Computed values

r2SCAN+U+rVV10 predicts that Cr2 Fe1 N1 O10 [C2/m, #12] (remark: elastically unstable) has a single-crystal elastic constant C46 of 11.3 GPa.
DFT (r2SCAN) predicts that NaBa4Ru3O12 [P63mc] has a single-crystal elastic constant C11 of 184 GPa, a single-crystal elastic constant C12 of 65.4 GPa, a single-crystal elastic constant C13 of 59.6 GPa, a single-crystal elastic constant C33 of 179 GPa and a single-crystal elastic constant C44 of 43.9 GPa.
DFT (r2SCAN) predicts that ZrRuTe [F-43m] has a single-crystal elastic constant C11 of 247 GPa, a single-crystal elastic constant C12 of 103 GPa and a single-crystal elastic constant C44 of 63.5 GPa.
DFT (r2SCAN) gives InGa7O12 [P-1] a single-crystal elastic constant C45 of -18.1 GPa, a single-crystal elastic constant C46 of 0.2 GPa and a single-crystal elastic constant C56 of 8.5 GPa.
r2SCAN+rVV10 predicts that Ga1 Ge1 S3 [C2/m, #12] has a single-crystal elastic constant C11 of 32.0 GPa, a single-crystal elastic constant C12 of 10.1 GPa, a single-crystal elastic constant C13 of 10.1 GPa, a single-crystal elastic constant C22 of 157 GPa, a single-crystal elastic constant C23 of 13.4 GPa and a single-crystal elastic constant C33 of 29.8 GPa.
r2SCAN+rVV10 predicts that Cs2 S2 Se1 Sn1 [C2/m, #12] has a single-crystal elastic constant C46 of 0.1 GPa.
r2SCAN+rVV10 predicts that C16H12MnN8 [C2/c, #15] has a single-crystal elastic constant C46 of 0.0 GPa.
DFT (r2SCAN) gives AgAuSe [Cmcm] a single-crystal elastic constant C11 of 86.3 GPa, a single-crystal elastic constant C12 of 38.0 GPa, a single-crystal elastic constant C13 of 28.7 GPa, a single-crystal elastic constant C22 of 49.2 GPa, a single-crystal elastic constant C23 of 21.3 GPa and a single-crystal elastic constant C33 of 36.5 GPa.
DFT (r2SCAN) gives YSc4Pt5 [P4/mmm] a single-crystal elastic constant C11 of 201 GPa, a single-crystal elastic constant C12 of 120 GPa, a single-crystal elastic constant C13 of 106 GPa, a single-crystal elastic constant C33 of 231 GPa, a single-crystal elastic constant C44 of 45.0 GPa and a single-crystal elastic constant C66 of 54.6 GPa.
DFT (r2SCAN) predicts that C3 N4 O1 Ti8 [R-3m, #166] has a single-crystal elastic constant C11 of 532 GPa, a single-crystal elastic constant C12 of 142 GPa, a single-crystal elastic constant C13 of 152 GPa, a single-crystal elastic constant C33 of 525 GPa, a single-crystal elastic constant C44 of 204 GPa and a single-crystal elastic constant C14 of -12.1 GPa.
DFT (r2SCAN) gives double perovskite LiLa2IrO6 a single-crystal elastic constant C46 of 2.0 GPa.
r2SCAN+rVV10 gives Ce1 P4 Sr2 Th1 [P2/m, #10] a single-crystal elastic constant C46 of 15.4 GPa.
DFT (r2SCAN) gives Sc2Mg2CuAu2Zn [P-4m2] a single-crystal elastic constant C11 of 160 GPa, a single-crystal elastic constant C12 of 40.7 GPa, a single-crystal elastic constant C13 of 80.3 GPa, a single-crystal elastic constant C33 of 119 GPa, a single-crystal elastic constant C44 of 61.0 GPa and a single-crystal elastic constant C66 of 21.3 GPa.
DFT (r2SCAN) gives Bi1 Lu3 O3 [C2/m, #12] a single-crystal elastic constant C11 of 176 GPa, a single-crystal elastic constant C12 of 81.8 GPa, a single-crystal elastic constant C13 of 67.4 GPa, a single-crystal elastic constant C22 of 214 GPa, a single-crystal elastic constant C23 of 89.0 GPa and a single-crystal elastic constant C33 of 157 GPa.
DFT (r2SCAN) gives LaFe2Al9 [I41/amd] a single-crystal elastic constant C11 of 187 GPa, a single-crystal elastic constant C12 of 45.3 GPa, a single-crystal elastic constant C13 of 41.3 GPa, a single-crystal elastic constant C33 of 157 GPa, a single-crystal elastic constant C44 of 52.2 GPa and a single-crystal elastic constant C66 of 69.8 GPa.
r2SCAN+U predicts that Ni1 O10 Ta2 Te2 [P-1, #2] has a single-crystal elastic constant C24 of -16.0 GPa, a single-crystal elastic constant C25 of -11.3 GPa, a single-crystal elastic constant C26 of -19.4 GPa, a single-crystal elastic constant C34 of 1.2 GPa, a single-crystal elastic constant C35 of 40.8 GPa and a single-crystal elastic constant C36 of 1.9 GPa.